DFT results

Task: estimate the DFT-r2SCAN result for MgCoGe (P4/nmm) (remark: With all its spins parallel, the crystal lies 0.62 meV per spin above this order in r2SCAN, which is far less than in the model. So its spins don't follow the model, and none of these values can be relied on).
Answer: mean sphere-integrated spin moment per Co atom 0.41 Bohr magnetons